DFT results

Calculations on CaMgAsCl in R-3m with LDA (remark: doubtful: it relaxed to a cell whose proportions differ from the given one's by over 8%) yield a lowest zone-center optical phonon frequency (negative if imaginary) of 87.44 1/cm. With PET-OMat-S (machine-learned potential), we obtain for NbAgSi2 in P4/nmm a lowest zone-center optical phonon frequency (negative if imaginary) of -39.03 1/cm. Calculations on In4GaP3Bi2 in Imm2, #44 with PET-OMat-S (machine-learned potential) yield a lowest zone-center optical phonon frequency (negative if imaginary) of 11.71 1/cm. Calculations on CsVTe3 in C2221, #20 with r²SCAN yield a lowest zone-center optical phonon frequency (negative if imaginary) of 32.12 1/cm. Calculations on Mn2Ni3Au3 in Pmmm with r²SCAN yield a lowest zone-center optical phonon frequency (negative if imaginary) of 76.82 1/cm. Calculations on Li8Hg in I4/mmm, #139 with AM05 yield a lowest zone-center optical phonon frequency (negative if imaginary) of 120.6 1/cm. With MACE-MPA-0 (machine-learned potential), we obtain for Cu2GeS2Se in Imm2 (+1% biaxial strain in the (001) plane, other dimensions held) a lowest zone-center optical phonon frequency (negative if imaginary) of 67.09 1/cm. With PET-OMAD-S (machine-learned potential), we obtain for Ag2ZnSiSSe3 in Cm, #8 (ε_biax = -0.8% in the (100) plane) a lowest zone-center optical phonon frequency (negative if imaginary) of 41.20 1/cm. With PET-OMat-S (machine-learned potential), we obtain for ordered Sr0.8Ca0.2Te in I4/mmm, #139 a lowest zone-center optical phonon frequency (negative if imaginary) of 30.72 1/cm, a directionally averaged lattice thermal conductivity κ_L at room temperature of 5.109 W/m·K, a κ_ph(300 K) perpendicular to the c axis of 5.703 W/m·K and an average κ_L at room temperature (isotopically pure) of 5.211 W/m·K. With HSE06, we obtain for Ta2CoAl3 in R-3m (+1% uniaxial strain along [11-20], other dimensions held) a lowest zone-center optical phonon frequency (negative if imaginary) of 104.5 1/cm. With r²SCAN, we obtain for Hf4PbGe in I422, #97 a lowest zone-center optical phonon frequency (negative if imaginary) of 51.48 1/cm. Calculations on Sc3C2 in P-3m1, #164 with HSE06 yield a lowest zone-center optical phonon frequency (negative if imaginary) of 133.4 1/cm. Calculations on V2TaSn in Cmcm, #63 with HSE06 yield a lowest zone-center optical phonon frequency (negative if imaginary) of 61.17 1/cm. With HSE06, we obtain for BSi2P in I-42d, #122 (under an applied pressure of 4 GPa) a lowest zone-center optical phonon frequency (negative if imaginary) of 211.0 1/cm. Calculations on BaRhO6Br in P312, #149 with HSE06 yield a lowest zone-center optical phonon frequency (negative if imaginary) of 93.85 1/cm. With GGA-PBEsol, we obtain for ordered HgS0.5Te0.5 in P3m1, #156 a lowest zone-center optical phonon frequency (negative if imaginary) of 17.42 1/cm.